First-principles data

Task: estimate the GGA-PBEsol result for GaInO3 II.
Answer: lowest Γ-point phonon frequency excluding acoustic modes (imaginary reported as negative) 82.83 cm⁻¹, average ε_∞ 4.605, isotropically averaged refractive index n(λ → ∞) 2.146 and extraordinary minus ordinary refractive index 0.010

Q: What does r²SCAN give for LaY2Cu3 (P4/mmm)?
A: The plasma frequency is 4.93 eV, the Fermi velocity v_F (rms) is 5.50 ×10⁵ m/s, the ρ_0λ product is 11.6 ×10⁻¹⁶ Ω m², the minimum unscreened plasma frequency is 4.13 eV, the maximum plasma frequency is 5.28 eV and the ρλ product along the best axis is 10.2 ×10⁻¹⁶ Ω m².

Task: estimate the r²SCAN result for CaFe2O4-type magnesium aluminium oxide.
Answer: ε_s 14.5
Experimentally, MgAl2O4 (spinel, Fd-3m) has a static permittivity of 8.4 (single crystal, 298 K, at 1 MHz).

Q: What does GW (G0W0@r2SCAN) give for GaHgCl4 (P-1) (+2.4% uniaxial strain along [100], other dimensions held)?
A: The calculated minimum vertical band gap is 5.393 eV.

Task: estimate the r²SCAN result for Ga7V6 (Cm).
Answer: N(E_F) 0.49 per eV per atom

Task: estimate the r2SCAN+rVV10 with HSE06 band edges result for the KF(100)/K2HgO2(001) interface.
Answer: valence band step from K2HgO2 to KF -2.98 eV and conduction band step from K2HgO2 to KF 2.13 eV

Q: What does r2SCAN+U give for NpMnF6 (Fm-3m)?
A: The density-of-states mass of conduction electrons is 34 m_e, the conduction band effective density of states N_c at 300 K is 5.1e+21 cm^-3, the separation between the lowest conduction band and the next one of the same spin is 0.14 eV, the hole density-of-states effective mass is 34 m_e, the N_v at 300 K is 5.1e+21 cm^-3 and the energy separation to the next valence band of the same spin is 0.00 eV.

Task: estimate the r²SCAN result for Be_Si at the GaP/Si(001) heterointerface (0.84×10¹⁴ per cm²).
Answer: ΔE_seg (bulk Si → interface) -1.38 eV

Task: estimate the r2SCAN shifted to the HSE06 gap result for KGdSe2O8 (P-3m1).
Answer: direct optical absorption onset E_onset at 1 μm⁻¹ 6.28 eV, calculated excess of the optical onset over the energy gap 0.38 eV, direct optical absorption onset E_onset at 10 μm⁻¹ 6.89 eV, α at 589 nm (direct transitions only) 0.00 per μm and limiting efficiency of a 0.5-micrometre-thick solar cell based on the direct absorption spectrum 0.0 %

Q: What does r²SCAN give for Sr5(AsO4)3F (P63/m) (remark: without LO-TO splitting)?
A: The highest Γ-point phonon frequency is 876 cm⁻¹.

Q: What does r2SCAN+U give for NbNiSr2O6 (I4/m)?
A: The avg. Bader vol. (Sr) is 15.5 Å³, the avg. Bader vol. (Ni) is 7.4 Å³, the avg. Bader vol. (Nb) is 8.7 Å³ and the avg. Bader vol. (O) is 12.3 Å³.

Task: estimate the r²SCAN result for IrLaGe (I41md).
Answer: shortest Ir–Ge distance 2.45 Å and shortest La–Ir distance 3.12 Å

Q: What does r2SCAN+rVV10 give for Pna21 CdP2(100) on P3121 Te(10-10)?
A: The work of separation W_sep is 0.43 J/m2, the minimum interfacial distance is 2.99 Å and the interfacial dipole shift is 0.02 eV.

Q: What does r²SCAN give for Zn2Pt3Ba (P6/mmm)?
A: The mean atomic volume is 18.8 A^3/atom.

Q: What does r2SCAN+SOC give for Lu2Br5 (P21/m) (+3% uniaxial strain along [010], other dimensions held) (remark: doubtful: the average over energy may be far from the value at the Fermi level itself, and can even change the other way)?
A: The density of electronic states g(E) within roughly 0.4 eV on either side of the Fermi level is 0.370 states/eV per atom.

Q: What does r²SCAN give for recoil-free γ-ray resonance absorption by antimony-121 in PdDySb (P63mc)?
A: The Sb isomer shift δ (vs. InSb) is 2.02 mm/s, the quadrupolar coupling constant at the Sb nucleus is -2.96 mm/s, the V_zz(Sb) is 6.76 ×10²¹ V/m² and the η of the EFG at Sb is 0.00.

Q: What does HSE give for trivanadium pentoxide (P-1)?
A: The calculated band-gap energy is 1.78 eV.
Experiment gives V3O5 (P2/c) an optical gap of 0.62 eV (298 K).

Task: estimate the PET-OMat-S (machine-learned potential) result for AuVTi2 (P4/mmm).
Answer: Voigt–Reuss–Hill shear modulus 38.45 GPa, Young's modulus (Voigt–Reuss–Hill average) 105.3 GPa, energy relative to the P42/mmc phase -15.96 meV per atom, Hill-averaged Poisson ratio 0.369, polycrystalline longitudinal sound velocity 4.569 km/s and transverse acoustic velocity v_T in polycrystalline form 2.079 km/s

Task: estimate the r2SCAN+rVV10 with HSE06 band edges result for a TbHg(111) contact on BaTe3(100) (remark: this method failed a lab check: a barrier's change between two metals on one substrate; 4f levels left out).
Answer: Schottky barrier height for electrons 0.00 eV and Schottky barrier height for holes 1.38 eV

Task: estimate the r2SCAN+U result for NaMnF4 (P21/c).
Answer: high-frequency edge of the phonon DOS 693 cm⁻¹, frequency of the uppermost LO branch as q → 0 692 cm⁻¹, average phonon frequency ⟨ω⟩ 276 cm⁻¹, Debye temperature Θ_D based on the mean phonon frequency ⟨ω⟩ 530 K, width of the widest forbidden frequency range between phonon bands 54 cm⁻¹ and E_ZPE 51.4 meV per atom

Q: What does r²SCAN give for Nb3Te4(10-10) (P63/m)?
A: The surface energy γ is 0.49 J/m2.

Q: What does r²SCAN give for Ni migration by the interstitial mechanism in InGaAs2 (ordered zinc-blende, charge 0)?
A: The E_mig for diffusion in three dimensions is 0.53 eV.

Task: estimate the r2SCAN+rVV10 result for Cs5Mn2S6 (C2/c).
Answer: mean atomic volume 33.4 A^3/atom

Task: estimate the r2SCAN+rVV10 result for AlBiS3 (P21/c) (remark: without LO-TO splitting).
Answer: highest Γ-point phonon frequency 447 cm⁻¹

Task: estimate the HSE result for Ga_Be in alpha-beryllium dichloride.
Answer: (1+/0) CTL above the VBM 3.74 eV, donor ionization energy (1+/0) 4.11 eV, acceptor ionization energy (0/1-) 4.17 eV, (0/1-) CTL below the CBM 3.68 eV, (1-/3-) CTL above the VBM 7.79 eV and (1-/3-) CTL below the CBM 0.07 eV

Task: estimate the r2SCAN shifted to the HSE06 gap result for Sr2CdIrO6 (P21/c).
Answer: zero-frequency electronic refractive index 2.39, clamped-ion dielectric permittivity ε(∞) 5.71, refractive index at 589 nm 2.82, long-wavelength birefringence 0.056, optical anisotropy Δn (589 nm) 0.220 and direct optical absorption onset E_onset at 1 μm⁻¹ 2.17 eV

Q: What does r2SCAN+U give for Fe9Ca2O13 (C2/m)?
A: The net magnetic moment μ is 0.00 μ_B/atom.

Task: estimate the r²SCAN result for LaY2Co6 (P6/mmm).
Answer: mean atomic volume 18.3 A^3/atom

Task: estimate the r²SCAN result for BiSn2Ba (Cm).
Answer: rms electron velocity at the Fermi level 4.88 10⁵ m/s

Task: estimate the HSE result for a randomly substituted solid solution of CuBS1.781Se0.219 (I-42d).
Answer: calculated band gap with SOC 2.65 eV and calculated band gap bowing parameter 0.60 eV

Task: estimate the HSE result for AgAuCuNbTe4 (P222).
Answer: calculated minimum vertical band gap 1.870 eV and hole eff. mass (directional harmonic avg.) 0.447 m_e

Task: estimate the r²SCAN result for Re2PuBa3N8 (P-3m1).
Answer: m_e* 8.10 m_e